LDA run on AlGa3Ge4Pt4 in P-43m finished: N(E) within ~0.4 eV of EF = 0.316 states/eV per atom
r²SCAN+rVV10 run on AgBr6NbRb in P-31c finished: electric field gradient Vzz at Nb = -15.3 ×10²¹ V/m², asymmetry parameter η of the Nb EFG tensor = 0.00, magnitude of the Nb quadrupole coupling constant = 119 MHz, highest-frequency Nb NQR line = 19.8 MHz, electric field gradient Vzz at Br = 17.5 ×10²¹ V/m², asymmetry parameter η of the Br EFG tensor = 0.39
PBEsol+SOC run on Rh2TaZn in I4/mmm finished: (1/ρ)(dρ/dT) at 300 K = 0.36 % per K, specific electrical resistance at 77 K = 2.2 μΩ cm, resistivity of a 8 nm nanowire along the most favorable of the three axes at 300 K = 7.9 μΩ cm, current-weighted MFP at 300 K = 12 nm, τ_Drude (300 K) = 16 fs, κe (Wiedemann–Franz, 300 K) = 59 W/(m·K)
r²SCAN+U+rVV10 run on Cu3(SeO3)2Br2 in C2/m finished: electric field gradient Vzz at Se = -35.1 ×10²¹ V/m², asymmetry parameter η of the Se EFG tensor = 0.15, electric field gradient Vzz at Br = 26.1 ×10²¹ V/m², asymmetry parameter η of the Br EFG tensor = 0.28, magnitude of the Br quadrupole coupling constant = 195 MHz, highest-frequency Br NQR line = 98.7 MHz
r²SCAN run on GeTa2 in I4/mcm, (110) facet, terminated by Ta over 2 Ge finished: vacuum work function = 4.17 eV
HSE run on CSb2Sc4 in I4/mmm finished: computed bandgap = 0.00 eV
r²SCAN+rVV10 with HSE06 band edges run on P63mc ZnO(10-10) on Pbca HfO2(001) finished: valence band discontinuity ΔEv (positive if higher in ZnO) = 1.71 eV, conduction band discontinuity ΔEc (positive if higher in ZnO) = -1.78 eV [measured: the interface of ZnO with HfO2: conduction band offset = 2.29 eV (HfO2's edge is the higher)]
r²SCAN run on CuGa2Ir in Cmme finished: iridium 5d occupation number per atom = 8.1, normalized first moment of the occupied Ir 5d projected density of states about EF = -3.67 eV, copper 3d occupation number per atom = 9.7, normalized first moment of the occupied Cu 3d projected density of states about EF = -3.87 eV, gallium 4s occupation number per atom = 1.1, normalized first moment of the occupied Ga 4s projected density of states about EF = -8.04 eV
HSE run on Sc3In2GaN6 in P3m1, +3.38% shear strain between [1-100] and [0001] finished: computed minimum direct band gap = 2.279 eV
HSE run on double perovskite Ba2DyO6Ta in Fm-3m (remark: 4f levels left out) finished: computed minimum direct band gap = 4.97 eV, computed band gap including spin-orbit coupling = 4.86 eV, computed minimum vertical band gap in the presence of SOC = 4.86 eV
r²SCAN run on Hf2MnRu in Fm-3m finished: net magnetization = 0.29 μB/atom
HSE06+SOC run on CuPPtS2 in Cmc21, electron carriers finished: thermoelectric power at 900 K and a carrier density of 1e+18 cm⁻³ = -146 μV K⁻¹, thermoelectric power at 900 K and a carrier density of 1e+19 cm⁻³ = -510 μV K⁻¹, thermoelectric power at 900 K and a carrier density of 1e+20 cm⁻³ = -350 μV K⁻¹, thermoelectric power at 900 K and a carrier density of 1e+21 cm⁻³ = -170 μV K⁻¹